Simulation summary

Cs<sub>3</sub>O<sub>4</sub>F in I4/mmm | HSE06 | volume of the conventional unit cell (Z = 2) 395.5 Å³ | volume per atom 24.72 Å³
Na2Ga2OSe3 in C2 | PBEsol | unit cell volume 353.2 Å³ | number of atoms in the cell 16
ordered Cd<sub>0.25</sub>Hg<sub>0.25</sub>Zn<sub>0.5</sub>Se in P3m1 | Stillinger-Weber (force field) | unit cell volume (8 atoms) 201.4 Å³
Rh<sub>2</sub>AuIn<sub>4</sub> in R-3m | r2SCAN | conventional cell volume (hexagonal axes) 441.0 Å³ | number of formula units Z 3
Mo4SSe7 in Cm | PET-OMat-S+D3(BJ) (machine-learned potential) | unit cell volume 467.4 Å³ | number of atoms in the cell 24 | volume per atom 19.48 Å³
Rh<sub>2</sub>Cu<sub>3</sub>Al<sub>3</sub> in P-62m | SevenNet-l3i5 (machine-learned potential) | conventional cell volume (8 atoms) 112.6 Å³ | volume per atom 14.08 Å³
In<sub>6</sub>Se<sub>3</sub>TeS<sub>2</sub> in Cm | PET-OMat-S+D3(BJ) (machine-learned potential) | cell volume (Z = 2) 705.3 Å³
ordered TaSe<sub>0.75</sub>S<sub>1.25</sub> in Cm | rVV10 | unit cell volume (24 atoms) 510.2 Å³
Pd<sub>6</sub>Ge<sub>2</sub>S in P-62m | WC | volume of the conventional unit cell (9 atoms) 132.5 Å³ | volume per atom 14.72 Å³
A15 V<sub>3</sub>Ge in Pm-3n | PBEsol | cell volume (Z = 2) 104.2 Å³
BiFe<sub>2</sub>F<sub>3</sub> in C2 | r2SCAN+U | volume of the unit cell 196.0 Å³ | number of formula units Z 2
rhombohedral zinc indium sulfide in R3m | PBE+D3 | cell volume (hexagonal axes) 487.7 Å³ | number of formula units Z 3
Pt<sub>3</sub>Se<sub>2</sub>S<sub>4</sub> in P3m1 | r2SCAN+rVV10 | volume of the unit cell 175.2 Å³ | number of formula units Z 1
KTlAl2Cl8 in R-3 | r2SCAN+rVV10 | unit-cell volume (hexagonal axes, 36 atoms) 1011 Å³
infinite-layer LaNiO<sub>2</sub> | B3LYP | conventional cell volume (Z = 1) 54.56 Å³
BiSbTe<sub>3</sub> in P2/m | SevenNet-0+D3(BJ) (machine-learned potential) | cell volume 324.7 Å³ | number of formula units Z 2
Y<sub>2</sub>Zr<sub>4</sub>O<sub>11</sub> in Cc | r2SCAN | cell volume V (68 atoms) 830.3 Å³
RbTlHg<sub>2</sub>Sb<sub>2</sub> in P-3m1 | PBEsol | unit cell volume (6 atoms) 198.3 Å³
LiTcO<sub>3</sub> in R3c | r2SCAN | conventional cell volume (hexagonal axes, Z = 6) 294.9 Å³
C<sub>26</sub>H<sub>26</sub>Br<sub>2</sub>N<sub>2</sub>S<sub>3</sub> in P-1 | PET-MAD-S 1.6+D3(BJ) (machine-learned potential) | cell volume V 1276 Å³ | number of atoms in the cell 118
magnesium sulfate in P3<sub>1</sub>21 | r2SCAN | unit-cell volume 250.7 Å³ | number of atoms in the cell 18 | volume per atom 13.93 Å³
Sr<sub>2</sub>Mg<sub>2</sub>Ag<sub>4</sub>AlIn<sub>3</sub> in Cm | SOGGA | conventional cell volume 560.7 Å³ | number of formula units Z 2
PbB2C2 in I4/mcm | PBEsol | unit cell volume 250.0 Å³ | number of formula units Z 4 | volume per atom 12.50 Å³
BeHgGe<sub>2</sub>As<sub>4</sub> in I-42m | PET-MAD-S 1.6 (machine-learned potential) | cell volume 359.8 Å³ | number of formula units Z 2